Calculations on MgUSr2O6 (space group Fm-3m) with DFT-PBEsol yield a lowest optical-branch frequency at the BZ center (negative for an imaginary mode) of -175.3 1/cm, an average ε_∞ of 4.116, a n_avg (long-wavelength limit, mean over directions) of 2.029 and a birefringence Δn (n_e − n_o) of 0.000.
Calculations on ScBa2O3F (space group P4/nmm) (under uniaxial strain of -0.8% in the [001] direction) with PET-OMat-S (machine-learned potential) yield a lowest optical-branch frequency at the BZ center (negative for an imaginary mode) of 43.25 1/cm.
With PET-OMat-S+D3(BJ) (machine-learned potential), we obtain for copper(III) fluoride (space group C2/m) (biaxially strained by -0.8% in the (001) plane) a lowest optical-branch frequency at the BZ center (negative for an imaginary mode) of 150.5 1/cm.
With DFT-PBEsol, we obtain for Si2CN4 (space group Aea2) a lowest optical-branch frequency at the BZ center (negative for an imaginary mode) of 94.54 1/cm.
Calculations on GaAgGeSe4 (space group I-4) with PET-OMat-S (machine-learned potential) yield a lowest optical-branch frequency at the BZ center (negative for an imaginary mode) of 46.02 1/cm.
With AM05, we obtain for Heusler InAu2Hf a lowest optical-branch frequency at the BZ center (negative for an imaginary mode) of 86.11 1/cm.
Calculations on BiSF (space group P63mc) with DFT-PBEsol yield a lowest optical-branch frequency at the BZ center (negative for an imaginary mode) of 30.13 1/cm, a mean κ_lat (T = 300 K) of 3.224 W/(m·K), a phonon thermal conductivity κ_ph in the plane normal to c at 300 K of 4.026 W/(m·K), a c-axis lattice thermal conductivity at 300 K of 1.620 W/(m·K) and a directionally averaged lattice thermal conductivity at 300 K without isotope scattering of 3.225 W/(m·K).
With DFT-PBEsol, we obtain for BaH4O2BrCl (space group Cm) a lowest optical-branch frequency at the BZ center (negative for an imaginary mode) of 27.16 1/cm, an average ε_∞ of 2.276 and a n_avg (long-wavelength limit, mean over directions) of 1.509.
Calculations on half-Heusler SnPtZr (under uniaxial strain of -3% in the [001] direction) with PET-OMAD-S (machine-learned potential) yield a lowest optical-branch frequency at the BZ center (negative for an imaginary mode) of 167.0 1/cm.
Calculations on barium zinc oxysulfide (space group P3m1) with DFT-r2SCAN yield a lowest optical-branch frequency at the BZ center (negative for an imaginary mode) of 81.26 1/cm, a mean κ_lat (T = 300 K) of 3.543 W/(m·K), a phonon thermal conductivity κ_ph in the plane normal to c at 300 K of 3.683 W/(m·K), a c-axis lattice thermal conductivity at 300 K of 3.262 W/(m·K) and a directionally averaged lattice thermal conductivity at 300 K without isotope scattering of 3.562 W/(m·K).
With DFT-r2SCAN, we obtain for NaBa2O3 (space group Immm) a lowest optical-branch frequency at the BZ center (negative for an imaginary mode) of 56.18 1/cm.
With PET-OMAD-S (machine-learned potential), we obtain for ZnSi3 (space group P-6m2) a lowest optical-branch frequency at the BZ center (negative for an imaginary mode) of -76.37 1/cm.